Simulation summary

When Cs2LiO4V (space group Cmc2_1) is calculated with DFT-r2SCAN, the magnetic moment per atom is 0.00 Bohr magnetons per atom.

When potassium trifluorostannate(II) (space group R3c) is calculated with PBE0, the magnetic moment per atom is 0.00 Bohr magnetons per atom.

We ran PET-OMat-S (machine-learned potential) on Br2Cl3K5 (space group C2/m) and found that its formation enthalpy is -2.01 eV atom⁻¹.

When BC3 (space group R-3m) is calculated with rev-vdW-DF2, the average volume per atom is 10.1 Å^3/atom.

When Br2FRb (space group P4/mmm) is calculated with an independent-particle absorption spectrum (r2SCAN, shifted to HSE06's gap), the birefringence at a wavelength of 589 nm is 0.966, the refractive index at 589 nm is 1.92 and the calculated absorption onset offset E_onset − E_g is 1.17 eV.

When Ce2Pd6Zn11 (space group R-3m) is calculated with DFT-PBE, the average volume per atom is 16.6 Å^3/atom.

When zinc-blende AlP (space group F-43m) is calculated with PBE+D4, the calculated energy gap is 1.57 eV. As measured, AlP (F-43m) has a band gap of 2.5 eV (300 K).

When Ru2AlSi (space group P4/mmm) (1 + 1 superlattice) is calculated with DFT-PBE (remark: doubtful), the N(E) within ~0.4 eV of E_F is 0.427 states/eV per atom.

When Br6Ca6Cl6PbS (space group R-3) (temperature: 300) is calculated with Boltzmann equation in r2SCAN, the directionally averaged lattice thermal conductivity κ_L at 300 K from the r2SCAN phonon BTE is 0.83 W/(m K).

When manganous ferrite (space group Imma) is calculated with r2SCAN+U, the magnetic moment per atom is 0.00 Bohr magnetons per atom. Measurements on MnFe2O4 (spinel, Fd-3m) find a saturation moment per atom of 0.714 μB.

We ran DFT-PBEsol on CdHfNi2Sb2 (space group R3m) and found that its magnetic moment per atom is 0.00 Bohr magnetons per atom.

When antifluorite disodium telluride is calculated with DFT-PBEsol, the G_Hill is 11.32 GPa, the VRH Young's modulus is 28.59 GPa, the C11 is 34.20 GPa, the C12 is 13.09 GPa and the C44 is 11.86 GPa.